Calculated properties

1. Cu8Sb (space group I4/mmm, #139): MS1 density of states within about 0.2 eV of the Fermi energy 0.338 states/eV per atom
2. Al2As4Ca2Sr (space group C2/m, #12): PBEsol density of states within about 0.2 eV of the Fermi energy 0.028 states/eV per atom